crystal	symmetry	theory	result
monoclinic GaAl2P3O12	C2	r2SCAN	G 32 GPa; Young's modulus E 74 GPa
rhombohedral Pu3NpNa3S8	R-3m	r2SCAN+rVV10	minimum neptunium–sulfur bond distance d_min 2.70 Å; minimum plutonium–sulfur bond distance d_min 2.80 Å; minimum sodium–sulfur bond distance d_min 2.92 Å